At the DFT-r2SCAN level, Ga2Pt2Ca3 (Pbcm) shows a theoretical bandgap of 0.00 eV.
At the DFT-r2SCAN level, ThGe2 (Cmcm) shows a theoretical bandgap of 0.00 eV.
At the AM05 level, NaMgScI6 (P312) shows a theoretical bandgap of 2.20 eV.
At the PBE0 level, Hg3Cd2S2Te3 (R3m) shows a theoretical bandgap of 0.39 eV.
At the DFT-r2SCAN level, Ir4SrGe4 (P4/mmm) shows a theoretical bandgap of 0.00 eV.
According to DD-r2SCANH with spin-orbit coupling, AlGaSb2 (R3m) has a theoretical bandgap of 0.83 eV.
At the DFT-HSE06 level, TcSnF6 (R-3) shows a theoretical bandgap of 3.74 eV.
According to r2SCAN+rVV10, NiTiSi4 (R-3m) has a theoretical bandgap of 0.00 eV.
At the DFT-HSE06 level, AgK4CsP2 (P6_3/mmc) shows a theoretical bandgap of 1.25 eV.
At the an optimally tuned hybrid with spin-orbit coupling level, CuYBaTe3 (Cmcm) shows a theoretical bandgap of 1.26 eV.
According to DD-RSH-CAM, PtLiCsF6 (P312) has a theoretical bandgap of 9.70 eV.
According to DFT-HSE06, NaHfO5As (C2/c) has a theoretical bandgap of 5.01 eV.